Computed values

Ba6S5Te in C2/m, No. 12 by PBEsol => hole effective mass (harmonic mean over directions) 0.654 m_e, Voigt–Reuss–Hill shear modulus 23.96 GPa, Young's modulus E in the Hill approximation 60.57 GPa, νH 0.264, polycrystalline longitudinal sound velocity 4.025 km s⁻¹
Y3TaO7 in Cmcm, +2.25% shear strain between [001] and [100] by r²SCAN => hole effective mass (harmonic mean over directions) 1.747 m_e, strain energy 2.155 meV per atom, shear stress σs 2.305 GPa
Sn3P4 in P-43m by vdW-DF3-opt2 => hole effective mass (harmonic mean over directions) 0.396 m_e
Sr2SiPtO6 in I4/m, No. 87 by PBEsol (remark: doubtful) => hole effective mass (harmonic mean over directions) 1.490 m_e